Calculations on electrons in beta-barium borate with r²SCAN+SOC yield an absolute Seebeck coefficient S(T = 600 K) at doping level N = 1e+18 cm⁻³ of -502 uV/K, an absolute Seebeck coefficient S(T = 600 K) at doping level N = 1e+19 cm⁻³ of -306 uV/K and an absolute Seebeck coefficient S(T = 600 K) at doping level N = 1e+20 cm⁻³ of -131 uV/K. With HSE06+SOC, we obtain for holes in CaPO3F·2H2O (P-1) (remark: The holes are so heavy that they may hop rather than move in bands, which the calculation assumes) an absolute Seebeck coefficient S(T = 600 K) at doping level N = 1e+18 cm⁻³ of 793 uV/K, an absolute Seebeck coefficient S(T = 600 K) at doping level N = 1e+19 cm⁻³ of 594 uV/K, an absolute Seebeck coefficient S(T = 600 K) at doping level N = 1e+20 cm⁻³ of 396 uV/K and an absolute Seebeck coefficient S(T = 600 K) at doping level N = 1e+21 cm⁻³ of 193 uV/K. Calculations on electrons in KPrPdO$_{3}$ (#12) with r²SCAN+SOC (remark: The undoped crystal's own electrons and holes change the coefficient by 10 μV/K or more up to 10¹⁸ per cm³ at 600 K and up to 10¹⁹ at 900 K, and the second set's often at heavier doping and lower temperature too. Those values hang on the gap, and on giving electrons and holes the same relaxation time. r2SCAN usually makes a gap too narrow. In the DFT code and without spin-orbit coupling, HSE06 gives these bands a gap of 2.33 eV) yield an absolute Seebeck coefficient S(T = 600 K) at doping level N = 1e+18 cm⁻³ of -656 uV/K, an absolute Seebeck coefficient S(T = 600 K) at doping level N = 1e+19 cm⁻³ of -475 uV/K, an absolute Seebeck coefficient S(T = 600 K) at doping level N = 1e+20 cm⁻³ of -278 uV/K and an absolute Seebeck coefficient S(T = 600 K) at doping level N = 1e+21 cm⁻³ of -92 uV/K. With r²SCAN+SOC, we obtain for electrons in ZrGeTeSe$_{3}$ (#36) (remark: The undoped crystal's own electrons and holes change the coefficient by 10 μV/K or more up to 10¹⁸ per cm³ at 600 K and up to 10¹⁹ at 900 K, and the second set's often at heavier doping and lower temperature too. Those values hang on the gap, and on giving electrons and holes the same relaxation time. r2SCAN usually makes a gap too narrow. HSE06 gives these bands a gap of 0.86 eV) an absolute Seebeck coefficient S(T = 600 K) at doping level N = 1e+18 cm⁻³ of -508 uV/K, an absolute Seebeck coefficient S(T = 600 K) at doping level N = 1e+19 cm⁻³ of -399 uV/K, an absolute Seebeck coefficient S(T = 600 K) at doping level N = 1e+20 cm⁻³ of -213 uV/K and an absolute Seebeck coefficient S(T = 600 K) at doping level N = 1e+21 cm⁻³ of -64 uV/K. Calculations on holes in PbBAsO$_{5}$ (#144) with HSE06+SOC yield an absolute Seebeck coefficient S(T = 600 K) at doping level N = 1e+18 cm⁻³ of 745 uV/K, an absolute Seebeck coefficient S(T = 600 K) at doping level N = 1e+19 cm⁻³ of 547 uV/K, an absolute Seebeck coefficient S(T = 600 K) at doping level N = 1e+20 cm⁻³ of 348 uV/K and an absolute Seebeck coefficient S(T = 600 K) at doping level N = 1e+21 cm⁻³ of 152 uV/K. Calculations on holes in dolomite-type barium titanium borate with HSE06+SOC yield an absolute Seebeck coefficient S(T = 600 K) at doping level N = 1e+18 cm⁻³ of 720 uV/K, an absolute Seebeck coefficient S(T = 600 K) at doping level N = 1e+19 cm⁻³ of 522 uV/K, an absolute Seebeck coefficient S(T = 600 K) at doping level N = 1e+20 cm⁻³ of 325 uV/K and an absolute Seebeck coefficient S(T = 600 K) at doping level N = 1e+21 cm⁻³ of 139 uV/K. With r²SCAN+SOC, we obtain for holes in GaTaO4 (C2/m) (remark: The holes are so heavy that they may hop rather than move in bands, which the calculation assumes) an absolute Seebeck coefficient S(T = 600 K) at doping level N = 1e+18 cm⁻³ of 861 uV/K, an absolute Seebeck coefficient S(T = 600 K) at doping level N = 1e+19 cm⁻³ of 663 uV/K, an absolute Seebeck coefficient S(T = 600 K) at doping level N = 1e+20 cm⁻³ of 465 uV/K and an absolute Seebeck coefficient S(T = 600 K) at doping level N = 1e+21 cm⁻³ of 266 uV/K. With HSE06+SOC, we obtain for electrons in α-Zn3(PO4)2 (C2/c) an absolute Seebeck coefficient S(T = 600 K) at doping level N = 1e+18 cm⁻³ of -482 uV/K, an absolute Seebeck coefficient S(T = 600 K) at doping level N = 1e+19 cm⁻³ of -287 uV/K and an absolute Seebeck coefficient S(T = 600 K) at doping level N = 1e+20 cm⁻³ of -117 uV/K.